r2SCAN+rVV10 gives CuAs₂O₄ [No. 135] a unit cell volume (Z = 4) of 403.8 Å³.